DFT results

formula & symmetry & system & functional & remark & result \\
\hline
V4MnRu & Cmmm & - & r2SCAN meta-GGA & - & EFG V$_{zz}$ (Mn) -1.38 ×10²¹ V/m²; Mn quadrupolar asymmetry parameter η$_{Q}$ 0.09; magnitude of the Mn quadrupole coupling constant 11.0 MHz; highest zero-field quadrupole resonance frequency of the Mn nuclei 3.30 MHz; EFG V$_{zz}$ (Ru) -2.31 ×10²¹ V/m²; Ru quadrupolar asymmetry parameter η$_{Q}$ 0.09 \\
HfO$_{2}$ & Pca2$_{1}$, No. 29 & La$_{\mathrm{Hf}}$–V$_{\mathrm{O}}$ & HSE06 hybrid DFT & - & metastable (-1/-2) CTL above the VBM 5.42 eV; metastable (-1/-2) CTL below the CBM 0.67 eV; metastable (-2/-3) CTL above the VBM 5.36 eV; metastable (-2/-3) CTL below the CBM 0.73 eV \\
WMo$_{3}$Se$_{3}$Te$_{5}$ & P3m1, No. 156 & ε$_{biax}$ = +3% in the (0001) plane & rev-vdW-DF2 & doubtful & strain energy 20.56 meV/atom \\
Ta$_{8}$Al$_{2}$SiGe & P422, No. 89 & - & HSE06 hybrid DFT & - & heat of formation -0.42 eV per atom \\
Ca$_{3}$LaSn$_{2}$ & Pmc2$_{1}$, No. 26 & - & r2SCAN meta-GGA & - & abs(m$_{spin}$) on La (SOC) 0.21 μ_B; total spin magnetization with SOC 0.95 μB per formula unit \\
Y$_{3}$FeAl$_{3}$Sn$_{2}$ & P-62m, No. 189 & - & r2SCAN meta-GGA & - & shortest Fe–Al distance 2.66 Å; shortest Y–Fe distance 2.83 Å; shortest Al–Sn distance 2.94 Å \\
(11-20)-oriented V$_{4}$C$_{2}$PS surface & P-6m2, No. 187 & 6.1 Å thick film & DFT-LDA & - & work function 5.25 eV \\
RhCu$_{2}$Zn$_{5}$ & I4/mmm, No. 139 & - & r2SCAN meta-GGA & - & volume per atom 12.9 Å3/atom \\
Gd2Zn17 & R-3m & - & r2SCAN meta-GGA & - & net spin moment 0.00 μB/atom \\
(Ti$_{0.75}$Zr$_{0.25}$)$_{2}$InN & P6$_{3}$/mmc, No. 194 & chemically disordered alloy & r2SCAN meta-GGA & - & volume per atom 15.2 Å3/atom \\
Y$_{2}$ScAl & P4/mmm, No. 123 & - & r2SCAN meta-GGA & - & N(E$_{F}$) 0.82 per eV per atom \\
Sc$_{3}$B$_{8}$ & P6/mmm, No. 191 & - & a learned potential, on a structure that the potential relaxed and DFT didn't & - & MLIP-relaxed volume (no DFT relaxation) 10.51 Å3/atom; E$_{f}$ (MLIP energy and geometry, not DFT-relaxed) -0.456 eV per atom; machine-learned force field energy above the hull of competing phases (MLFF-optimised geometry, not optimised by DFT) 268 meV/atom \\